Simulation summary

Tl2HfO3 (space group P2_1/m) | r2SCAN | G-modulus: 11 GPa | modulus of elasticity: 30 GPa
GdAl3(BO3)4 (space group C2) | r2SCAN | G-modulus: 90.8 GPa | modulus of elasticity: 237 GPa | Poisson's ratio ν: 0.30 | ρ_calc: 4.33 g cm⁻³ | hydrostatic bulk modulus: 193 GPa | universal anisotropy index A^U: 0.64
NaTiO(AsO4) (space group P2_1/c) | r2SCAN | G-modulus: 50.9 GPa | modulus of elasticity: 128 GPa | Poisson's ratio ν: 0.25 | ρ_calc: 3.89 g cm⁻³ | hydrostatic bulk modulus: 81.6 GPa | universal anisotropy index A^U: 0.74
InGa3Te4 (space group Pm) | r2SCAN+rVV10 | G-modulus: 14 GPa | modulus of elasticity: 34 GPa
SrAu6Ge2 (space group P4/mmm) | r2SCAN | G-modulus: 20.2 GPa | modulus of elasticity: 56.5 GPa | Poisson's ratio ν: 0.40 | ρ_calc: 13.2 g cm⁻³ | hydrostatic bulk modulus: 93.9 GPa | universal anisotropy index A^U: 4.1
Ba2Sn (space group Pnma) | r2SCAN | G-modulus: 11.4 GPa | modulus of elasticity: 29.1 GPa | Poisson's ratio ν: 0.27 | ρ_calc: 4.90 g cm⁻³ | hydrostatic bulk modulus: 20.9 GPa | universal anisotropy index A^U: 0.49
LaMnTi2O6 (space group P4_2/nmc) | r2SCAN | G-modulus: 95 GPa | modulus of elasticity: 245 GPa
Sr3In4Sn2 (space group C2/m) | r2SCAN | G-modulus: 21.7 GPa | modulus of elasticity: 54.1 GPa | Poisson's ratio ν: 0.25 | ρ_calc: 5.69 g cm⁻³ | hydrostatic bulk modulus: 32.4 GPa | universal anisotropy index A^U: 1.5
BaSb3 (space group C2/m) | r2SCAN+rVV10 | G-modulus: 20.7 GPa | modulus of elasticity: 51.2 GPa | Poisson's ratio ν: 0.24 | ρ_calc: 6.00 g cm⁻³ | hydrostatic bulk modulus: 32.3 GPa | universal anisotropy index A^U: 0.35
Hf3Si2 (space group P4/mbm) | r2SCAN+rVV10 | G-modulus: 106 GPa | modulus of elasticity: 259 GPa
CrTiO4(SO4) (space group P1) | r2SCAN+U | G-modulus: 19 GPa | modulus of elasticity: 47 GPa
Fe2RhPt4Cu (space group P4mm) | r2SCAN | G-modulus: 93 GPa | modulus of elasticity: 245 GPa
Pd9AuIn2 (space group P4/mmm) | r2SCAN | G-modulus: 39.5 GPa | modulus of elasticity: 110 GPa | Poisson's ratio ν: 0.39 | ρ_calc: 12.1 g cm⁻³ | hydrostatic bulk modulus: 166 GPa | universal anisotropy index A^U: 2.7
SrSc4Ni5 (space group P4/mmm) | r2SCAN | G-modulus: 39.6 GPa | modulus of elasticity: 104 GPa | Poisson's ratio ν: 0.31 | ρ_calc: 5.52 g cm⁻³ | hydrostatic bulk modulus: 92.0 GPa | universal anisotropy index A^U: 0.17
Ba2AgBi (space group Fm-3m) | r2SCAN+rVV10 | G-modulus: 18.0 GPa | modulus of elasticity: 45.4 GPa | Poisson's ratio ν: 0.26 | ρ_calc: 6.76 g cm⁻³ | hydrostatic bulk modulus: 31.2 GPa | universal anisotropy index A^U: 0.03
LaPdCuSi2 (space group I-4m2) | r2SCAN | G-modulus: 65 GPa | modulus of elasticity: 165 GPa
ZnBeTe2 (space group Pca2_1) | r2SCAN | G-modulus: 33 GPa | modulus of elasticity: 81 GPa
VF4 (space group P2_1/c) | r2SCAN+U+rVV10 | G-modulus: 24.1 GPa | modulus of elasticity: 56.6 GPa | Poisson's ratio ν: 0.18 | ρ_calc: 3.49 g cm⁻³ | hydrostatic bulk modulus: 25.9 GPa | universal anisotropy index A^U: 3.2; vs lab value: density = 3.15 g/cm³ (293 K, pyknometry)
PbLa2Br2 (space group P-3m1) | r2SCAN+rVV10 | G-modulus: 14 GPa | modulus of elasticity: 36 GPa
In3SnO6 (space group R-3) | r2SCAN | G-modulus: 52 GPa | modulus of elasticity: 139 GPa
Ag2Mg2SeO6 (space group C2/m) | r2SCAN | G-modulus: 36.5 GPa | modulus of elasticity: 96.0 GPa | Poisson's ratio ν: 0.32 | ρ_calc: 5.19 g cm⁻³ | hydrostatic bulk modulus: 75.0 GPa | universal anisotropy index A^U: 11
SrGa2O4 (space group P21/c) | r2SCAN | G-modulus: 37.8 GPa | modulus of elasticity: 98.4 GPa | Poisson's ratio ν: 0.30 | ρ_calc: 4.81 g cm⁻³ | hydrostatic bulk modulus: 81.8 GPa | universal anisotropy index A^U: 0.23
Ca5Al2Sn (space group I4/mcm) | r2SCAN | G-modulus: 20.0 GPa | modulus of elasticity: 49.4 GPa | Poisson's ratio ν: 0.24 | ρ_calc: 2.48 g cm⁻³ | hydrostatic bulk modulus: 31.2 GPa | universal anisotropy index A^U: 0.77
Sc5AsSe5 (space group C2/m) | r2SCAN | G-modulus: 50.5 GPa | modulus of elasticity: 124 GPa | Poisson's ratio ν: 0.22 | ρ_calc: 4.78 g cm⁻³ | hydrostatic bulk modulus: 74.5 GPa | universal anisotropy index A^U: 0.47
La2Ir3PtSi4 (space group P-4m2) | r2SCAN | G-modulus: 65.6 GPa | modulus of elasticity: 175 GPa | Poisson's ratio ν: 0.33 | ρ_calc: 10.9 g cm⁻³ | hydrostatic bulk modulus: 172 GPa | universal anisotropy index A^U: 0.36
C2H4O2SeS (space group Pc) | r2SCAN+D4 | G-modulus: 8 GPa | modulus of elasticity: 20 GPa
W2Re2Al3 (space group I4/mmm) | r2SCAN | G-modulus: 132 GPa | modulus of elasticity: 334 GPa
Ba4IrAg (space group C2/c) | r2SCAN | G-modulus: 6.3 GPa | modulus of elasticity: 16.4 GPa | Poisson's ratio ν: 0.31 | ρ_calc: 5.47 g cm⁻³ | hydrostatic bulk modulus: 13.3 GPa | universal anisotropy index A^U: 4.5
1T'-TaTe2 | r2SCAN+rVV10 | G-modulus: 26 GPa | modulus of elasticity: 65 GPa
Mn5Al (space group P-3m1) | r2SCAN | G-modulus: 57 GPa | modulus of elasticity: 138 GPa
InAl3P4 (space group P-43m) | r2SCAN+rVV10 | G-modulus: 46 GPa | modulus of elasticity: 116 GPa
MnCr2F8 (space group I-42m) | r2SCAN+U | G-modulus: 39.8 GPa | modulus of elasticity: 107 GPa | Poisson's ratio ν: 0.34 | ρ_calc: 4.21 g cm⁻³ | hydrostatic bulk modulus: 109 GPa | universal anisotropy index A^U: 0.58